Formula & Symmetry & Theory & Result \\
\hline
KBaPb2Hf2TiTaS12 & P1 & r²SCAN & atomic volume 22.8 Å³ per atom \\
SrSi$_{3}$ & No. 139 & r²SCAN & mass density 3.48 g/cm³; formation energy with respect to competing phases 157 meV per atom; cohesive energy of the solid 4.11 eV per atom; density of states at the Fermi energy 0.29 per eV per atom \\